First-principles data

When MnPb2O4 (P-421c, tetragonal) is calculated with r²SCAN+U, the energy above hull (E_hull) is 4 meV/atom, the D_calc is 8.28 g/cm3 and the spin-orbit-corrected formation energy per atom is -1.515 eV per atom.
When RuLa2Ca (P21/m, monoclinic) is calculated with r2SCAN, the energy above hull (E_hull) is 39 meV/atom, the cohesive energy per atom is 4.26 eV per atom and the D_calc is 5.08 g/cm3.
When TaCu2LaRa2O8 (P4/mmm, tetragonal) is calculated with r²SCAN+U, the energy above hull (E_hull) is 0.0 meV/atom, the D_calc is 8.64 g/cm3 and the spin-orbit-corrected formation energy per atom is -2.667 eV per atom.
When C10H10Br2Cl6N2Sn (P21/c, monoclinic) is calculated with r²SCAN+rVV10, the energy above hull (E_hull) is 195 meV/atom, the cohesive energy per atom is 4.35 eV per atom, the D_calc is 2.31 g/cm3 and the spin-orbit-corrected formation energy per atom is -0.336 eV per atom.
We ran r²SCAN+rVV10 on Au3AgBa8 (R-3m, rhombohedral) and found that its energy above hull (E_hull) is 33 meV/atom, its cohesive energy per atom is 3.10 eV per atom, its D_calc is 5.18 g/cm3 and its spin-orbit-corrected formation energy per atom is -0.401 eV per atom.
When KPH2Cl8 (P-1, triclinic) is calculated with r²SCAN+rVV10, the energy above hull (E_hull) is 33 meV/atom, the cohesive energy per atom is 2.62 eV per atom and the D_calc is 2.23 g/cm3.
We ran r²SCAN+U on NpMnKCl6 (P-31c, trigonal) and found that its energy above hull (E_hull) is 44 meV/atom and its D_calc is 3.24 g/cm3.
We ran r2SCAN on PbAgNa2F8 (Cmmm, orthorhombic) and found that its energy above hull (E_hull) is 32 meV/atom, its cohesive energy per atom is 3.47 eV per atom, its D_calc is 4.75 g/cm3 and its spin-orbit-corrected formation energy per atom is -2.209 eV per atom.
When double perovskite OsCrSr2O6 (R-3, rhombohedral) is calculated with r²SCAN+U, the energy above hull (E_hull) is 0.0 meV/atom, the D_calc is 7.16 g/cm3 and the spin-orbit-corrected formation energy per atom is -2.477 eV per atom.
When YbCo4O8 (C2/m) is calculated with r²SCAN+U, the energy above hull (E_hull) is 79 meV/atom, the D_calc is 6.29 g/cm3 and the spin-orbit-corrected formation energy per atom is -1.556 eV per atom.
We ran r²SCAN+rVV10 on CsK5I6 (C2/m) and found that its energy above hull (E_hull) is 16 meV/atom, its cohesive energy per atom is 2.87 eV per atom, its D_calc is 3.33 g/cm3 and its spin-orbit-corrected formation energy per atom is -1.682 eV per atom.
When PbNiSe2O6 (Cmc21, orthorhombic) is calculated with r²SCAN+U, the energy above hull (E_hull) is 6 meV/atom, the D_calc is 5.94 g/cm3 and the spin-orbit-corrected formation energy per atom is -1.113 eV per atom. When PbNiSe2O6 (α, orthorhombic) is measured, the density is 6.337 g/cm³ (single crystal, calculated from X-ray cell).
When IrRb2Cs2O4 (C2/m, monoclinic) is calculated with r2SCAN, the energy above hull (E_hull) is 8 meV/atom, the cohesive energy per atom is 3.71 eV per atom, the D_calc is 5.49 g/cm3 and the spin-orbit-corrected formation energy per atom is -1.338 eV per atom.
We ran r2SCAN on LaBiO4 (C2/c) and found that its energy above hull (E_hull) is 18 meV/atom, its cohesive energy per atom is 5.09 eV per atom, its D_calc is 7.67 g/cm3 and its spin-orbit-corrected formation energy per atom is -2.081 eV per atom.
When P (P2/m, monoclinic) is calculated with r²SCAN+rVV10, the energy above hull (E_hull) is 14 meV/atom, the cohesive energy per atom is 3.54 eV per atom and the D_calc is 2.55 g/cm3. Experimentally, P (P4 molecular solid) has a density of 1.82 g/cm³ (298 K). Experimentally, P (white, I-43m) has a cohesive energy of 75.62 kcal/mol (298.15 K, enthalpy of atomisation at 298 K).
When EuLiCs2Br6 (Fm-3m, cubic) is calculated with r²SCAN+rVV10, the energy above hull (E_hull) is 0.0 meV/atom, the cohesive energy per atom is 3.40 eV per atom and the D_calc is 4.46 g/cm3.
We ran r2SCAN on RhInBa3O6 (R-3c, rhombohedral) and found that its energy above hull (E_hull) is 0.0 meV/atom, its cohesive energy per atom is 5.13 eV per atom and its D_calc is 6.95 g/cm3.
When UAgCsS3 (Cmcm, orthorhombic) is calculated with r²SCAN+rVV10, the energy above hull (E_hull) is 0.0 meV/atom, the cohesive energy per atom is 4.62 eV per atom, the D_calc is 5.84 g/cm3 and the spin-orbit-corrected formation energy per atom is -1.425 eV per atom.
We ran r2SCAN on RuLi5O5 (C2/m, monoclinic) and found that its energy above hull (E_hull) is 5 meV/atom, its cohesive energy per atom is 4.43 eV per atom and its D_calc is 3.54 g/cm3.
When Tl2NiPt3Se6 (P-3m1) is calculated with r2SCAN, the energy above hull (E_hull) is 8 meV/atom, the cohesive energy per atom is 3.91 eV per atom, the D_calc is 9.24 g/cm3 and the spin-orbit-corrected formation energy per atom is -0.456 eV per atom.
We ran r2SCAN on Pd2OF2 (P1) and found that its energy above hull (E_hull) is 134 meV/atom, its cohesive energy per atom is 3.51 eV per atom and its D_calc is 6.55 g/cm3.
When Pu3PrNa4S8 (R-3m, rhombohedral) is calculated with r2SCAN (remark: 4f levels left out), the energy above hull (E_hull) is 0.0 meV/atom, the D_calc is 5.26 g/cm3 and the net moment of the non-4f electrons is 15.00 μB per formula unit.
When C18H12Br2S4 (P21/c, monoclinic) is calculated with r²SCAN+rVV10, the energy above hull (E_hull) is 194 meV/atom, the cohesive energy per atom is 4.99 eV per atom and the D_calc is 1.92 g/cm3.
We ran r2SCAN on ordered Na0.5Li0.5CuF4 (I422, tetragonal) and found that its energy above hull (E_hull) is 65 meV/atom, its cohesive energy per atom is 3.56 eV per atom and its D_calc is 3.81 g/cm3.